| Crystal | Symmetry | System | Theory | Effective mass of electrons [m0] |
|---|---|---|---|---|
| alpha-O | - | at 3 gigapascals | mBJ | 2.22 |
| orthorhombic ordered Rb0.5Li0.5Te0.5S1.5 | Cmcm | - | r2SCAN+rVV10 | 0.15 |
| triclinic C22H40N2O4 | P-1 | - | r2SCAN+rVV10 | 8.50 |
| RbLaSiSe4 | P21 | - | r2SCAN+rVV10 | 1.30 |